Hg$_2$HF$_5$ (Cmcm) was studied in DFT-r2SCAN, where its mean atoms-in-molecules (AIM) basin volume for Hg equals 19.5 Å^3, its mean atoms-in-molecules (AIM) basin volume for H equals 0.9 Å^3 and its mean atoms-in-molecules (AIM) basin volume for F equals 16.2 Å^3.